DFT results

1. beta-FeSe [P4/nmm, #129]: r2SCAN+rVV10 conduction-band effective mass 2.40 m0